{"formula": "VHfAlO6", "sg": "No. 14", "xc": "r²SCAN", "average volume per atom [A^3/atom]": 9.7}